First-principles data

crystal; space group; functional; result
B3AsSb2; I-4m2; PET-OMat-S (machine-learned potential); "conventional cell volume 202.6 Å³; number of atoms in the cell 12"
LaScRu2O6; R3; MACE-MPA-0 (machine-learned potential); "conventional cell volume (hexagonal axes) 371.2 Å³; number of atoms in the cell 30"
SrPt2Bi2; P21/m; r2SCAN+rVV10; "conventional cell volume 251.9 Å³; number of formula units Z 2"
Al6N5As; P31m; SevenNet-0+D3(BJ) (machine-learned potential); "conventional cell volume 143.4 Å³; number of atoms in the cell 12; volume per atom 11.95 Å³"
Tl2LiTiCl6; P-3m1; SevenNet-0 (machine-learned potential); conventional cell volume (10 atoms) 276.0 Å³
radium bromide; Fm-3m; DFT (r2SCAN); "conventional cell volume 494.6 Å³; number of formula units Z 4"
bismuth scandate; R3c; hybrid DFT (HSE06); "conventional cell volume (hexagonal axes, Z = 6) 418.2 Å³; volume per atom 13.94 Å³"
Zn3PbSn2As5P; I212121; DFT (PBE); conventional cell volume (48 atoms) 1258 Å³
NaPdCl4; P21/c; r2SCAN+rVV10; conventional cell volume (Z = 2) 274.8 Å³
Ba3La4O9; R32; r2SCAN+D3(BJ); "conventional cell volume (hexagonal axes) 940.2 Å³; number of formula units Z 3"
CuPd2In; Fm-3m; optB88-vdW; "conventional cell volume 254.5 Å³; number of formula units Z 4; volume per atom 15.90 Å³"
CdIn4Sb4Se; R3m; hybrid DFT (HSE06); conventional cell volume (hexagonal axes, Z = 3) 1020 Å³